DFT results

CdCsH5Rb2 [I4/mcm], vacancy on the Rb sublattice; r2SCAN with HSE06 band edges (remark: further charges may be stable); zero phonon line (electron capture at charge 0) 2.93 eV; relaxation energy (electron capture at charge 0) 0.63 eV; mean phonon energy (electron capture at charge 0) 58 meV; classical barrier to nonradiative capture (electron capture at charge 0) 2.12 eV; emission peak if radiative (electron capture at charge 0) 2.30 eV; emission width at 300 K (electron capture at charge 0) 0.50 eV